With DFT-r2SCAN, we obtain for Li2Ge2O5 (Ccc2) a volume of 12.5 Å³ per atom.